Calculated properties

hexagonal PbKSb (No. 186) was studied in r2SCAN+rVV10, where its average volume per atom equals 37.3 Å³ per atom.